{"formula": "NaAgCeCl6", "sg": "P-31c, No. 163", "xc": "r2SCAN+rVV10 shifted to the HSE06 gap", "calculated onset–gap separation (E_onset − E_gap) [eV]": 0.13, "direct absorption onset at α = 10 μm⁻¹ [eV]": 2.29, "linear absorption coefficient (direct transitions, 589 nm) [per μm]": 0.00, "ideal solar conversion efficiency of a 0.5 micron thick PV cell without phonon-assisted absorption [%]": 12.0}
{"formula": "Y2GeCl2", "sg": "R-3m", "xc": "hybrid DFT (HSE06)", "calculated smallest valence-to-conduction band separation at the same k-point [eV]": 1.03, "calculated energy gap including spin-orbit interaction [eV]": 0.44}
{"formula": "La2CuNiO6", "sg": "R-3, No. 148", "xc": "DFT (r2SCAN)", "magnetic ordering temperature in the mean-field approximation [K]": 463, "energy span of the magnon dispersion [meV]": 643}
{"formula": "Na3Li(SO4)2·6H2O", "sg": "R3c, No. 161", "xc": "LAK", "a-axis lattice constant [angstrom]": 8.318, "lattice constant c [angstrom]": 29.770, "measured": "a = 8.44, c = 30.19 Å"}
{"formula": "CaSO3", "sg": "P21/c, No. 14", "case": "at 300 K", "xc": "DFT (r2SCAN)", "frequency at which the normalised accumulated lattice thermal conductivity reaches 50% [1/cm]": 72, "frequency at which the normalised accumulated lattice thermal conductivity reaches 90% [1/cm]": 182}
{"formula": "Ag4(SO4)Te", "sg": "P213, No. 198", "case": "electrons as charge carriers", "xc": "HSE06 + spin-orbit coupling", "absolute Seebeck coefficient S(T = 300 K) at doping level N = 1e+18 cm⁻³ [μV/K]": -353, "absolute Seebeck coefficient S(T = 300 K) at doping level N = 1e+19 cm⁻³ [μV/K]": -168, "absolute Seebeck coefficient S(T = 300 K) at doping level N = 1e+20 cm⁻³ [μV/K]": -49}
{"formula": "Ca4PdSn8", "sg": "Pmm2, No. 25", "xc": "DFT (r2SCAN)", "average Bader volume of Ca [Å³]": 15.0, "average Bader volume of Pd [Å³]": 24.9, "average Bader volume of Sn [Å³]": 33.1}
{"formula": "Li2SO4", "sg": "Cmcm, No. 63", "xc": "DFT (r2SCAN)", "density of states effective mass for electrons [m₀]": 0.65, "effective DOS N_c (T = 300 K) [cm^-3]": 1.3e+19, "energy distance from the lowest conduction band to the next [eV]": 1.58, "hole effective mass m_p* [m₀]": 2.5, "valence band DOS mass [m₀]": 2.5, "effective density of states for holes at T = 300 K [cm^-3]": 9.8e+19}
{"formula": "MnIn2Zr2S6", "sg": "C2/m, No. 12", "xc": "DFT (r2SCAN)", "elastic modulus c44 [GPa]": 14.2, "elastic modulus c55 [GPa]": 19.5, "elastic modulus c66 [GPa]": 24.1, "elastic modulus c15 [GPa]": -6.6, "elastic modulus c25 [GPa]": 2.9, "elastic modulus c35 [GPa]": 0.2}
{"formula": "Cu2Al3", "sg": "P-3m1, No. 164", "case": "copper-site arsenic (As_Cu), 1 in 12", "xc": "DFT (r2SCAN)", "a-axis lattice constant [angstrom]": 4.098, "lattice constant c [angstrom]": 5.167, "average distance from the dopant site to its 11 nearest neighbors [angstrom]": 2.898, "volumetric strain based on volume per atom [%]": 3.343}
{"formula": "monoclinic Ba2MgSi2O7", "xc": "r2SCAN with HSE06 band edges", "remark": "only lower bounds", "p-type pinning level above the valence band edge [eV]": 1.33}
{"formula": "HfTa2NbC4", "sg": "P2/m, No. 10", "xc": "DFT (r2SCAN)", "elastic modulus c11 [GPa]": 594, "elastic modulus c12 [GPa]": 152, "elastic modulus c13 [GPa]": 180, "elastic modulus c22 [GPa]": 595, "elastic modulus c23 [GPa]": 181, "elastic modulus c33 [GPa]": 562}
{"formula": "a-Si0.72B0.28O1.86", "xc": "r2SCAN+rVV10", "remark": "a learned potential made the glass", "density (d) [g cm⁻³]": 2.117, "Young's modulus (Y) [GPa]": 51.808, "average cation coordination number": 3.714, "average nearest-neighbor bond length [angstrom]": 1.562, "formation energy [eV atom⁻¹]": -2.855}
{"formula": "C10H10Br6IN2P", "sg": "C2/m", "xc": "rVV10", "volume [A^3/atom]": 15.9}
{"formula": "CaSc4Ga5", "sg": "P4/mmm", "case": "(110) surface, 7.1 Å film", "xc": "r2SCAN+D3(BJ)", "surface energy γ [J/m²]": 1.32}
{"formula": "C18H13Cl2NO3", "sg": "P-1, No. 2", "xc": "r2SCAN+rVV10", "electron effective mass at 6° from [101] [m₀]": 2.9, "electron effective mass at 23° from [1−1−1] [m₀]": 7.9, "m_e* at 13° from the (010) plane normal [m₀]": 16}